Computed values

r2SCAN shifted to the HSE06 gap predicts that Cs4Hg3F10 in I4/mmm has an onset of direct absorption at 1 per μm of 4.70 eV, a calculated onset above band gap of 1.89 eV, an onset of direct absorption at 10 per μm of 5.24 eV, a direct absorption at 589 nm of 0.00 per μm and an efficiency of an ideal solar cell 0.5 μm thick by direct absorption of 0.0 %.